Calculated properties

formula	space group	case	theory	theoretical energy gap of the paramagnetic state from dynamical mean-field theory [eV]	maximum persistent local moment μ_loc (one Cartesian component, paramagnetic DMFT) [Bohr magnetons]	largest equal-time local moment ⟨m_z²⟩^(1/2) from dynamical mean-field theory (DMFT) [Bohr magnetons]
RaMnO2	Cmcm	double counting: following, kelvin: 600	PBEsol+DMFT at 600 K, paramagnetic	0.0	2.9	3.10
tetragonal Mn3Ba2As2O2	I4/mmm	double counting: following, kelvin: 600	PBEsol+DMFT at 600 K, paramagnetic	1.1	4.8	4.80